Calculated properties

r²SCAN predicts that CuV2Se4 (space group Fd-3m) has a magnetisation μ_0M of 0.26 T and a spin polarization at the Fermi level of 80 %.